Calculated properties

## Fe<sub>2</sub>PbO<sub>4</sub> spinel
PBEsol+DMFT results
remark: not the ground state
largest lasting moment of a d shell in the paramagnet: 4.765 μB
largest instantaneous moment of a d shell: 4.787 μB

## Y<sub>2</sub>Ru<sub>3</sub>Ga (P6<sub>3</sub>/mmc)
r2SCAN results
colour CIELAB (L*): 81
colour CIELAB (a*): -1
colour CIELAB (b*): 3
colour CIELAB (C*): 3

## (010) Al<sub>2</sub>NP surface (Cm), film thickness 5.2 Å
HISS results
calculated smallest direct gap: 2.106 eV

## RbKAgP (P2<sub>1</sub>/m), neutral Ag vacancy (V<sub>Ag</sub>), supercell of 32 atoms
r2SCAN results
largest shift of a host atom: 0.138 Å

## HgPaI<sub>6</sub> (C2/m)
r²SCAN+rVV10 results
energy above hull: 67 meV/atom
cohesive energy: 2.82 eV/atom
density: 5.99 g/cm³
formation energy with spin-orbit coupling: -0.770 eV/atom

## In<sub>2</sub>Si<sub>2</sub>O<sub>7</sub> (Fd-3m), Cd on the In site (Cd<sub>In</sub>), 1 of 8 replaced
PBEsol results
calculated widest gap near the Fermi level: 2.008 eV
calculated gap between filled and empty levels: 0.000 eV

## Ca10NiCr9O38(O2) (C2)
r²SCAN+U results
bulk modulus: 75 GPa

## Li<sub>8</sub>NbO<sub>6</sub> (P-1)
r²SCAN shifted to the HSE06 gap results
refractive index at long wavelengths: 1.83
electronic permittivity: 3.33
refractive index at 589 nm: 1.95
birefringence at long wavelengths: 0.041
birefringence at 589 nm: 0.141
onset of direct absorption at 1 per μm: 2.05 eV

## Re2Al3Si (P4mm)
r2SCAN results
shear modulus: 111 GPa
Young's modulus: 283 GPa

## KAlF4 (P4/mbm)
PBEsol results
mean electronic relative permittivity: 2.012
long-wavelength refractive index (mean over directions): 1.418
birefringence (extraordinary less ordinary index): -0.012

## NiNbO<sub>4</sub> (P2/c)
HSE06 results
electronic permittivity: 7.33
refractive index: 2.71
birefringence: 0.471
reflectance below the gap: 0.212
electronic polarisability: 10.1 Å³ per formula unit

## RhPd<sub>2</sub>Zn<sub>3</sub>Ga<sub>3</sub> (P-62m)
r2SCAN results
volume: 15 Å³/atom